{"compound": "NdCoIn2", "space_group": "Pmma", "system": "double counting: fixed, bands: r2scan, kelvin: 600", "method": "r2SCAN+DMFT at 600 K with a fixed double counting, paramagnetic", "remark": "4f levels left out; 4f moments left out", "paramagnet's gap by DMFT [eV]": 0.0, "paramagnet's largest lasting local moment along one axis by DMFT [μB]": 0.73, "largest instantaneous local moment along one axis by DMFT [μB]": 1.57}